Computed values

According to DFT-r2SCAN, Ir₂Rh₄Ti₇B₈ in Pm has a conventional cell volume of 233.7 Å³ and a number of formula units Z of 1.
At the DFT-r2SCAN level, ReGaSi in P4/nmm shows a conventional cell volume (6 atoms) of 81.60 Å³ and a volume per atom of 13.60 Å³.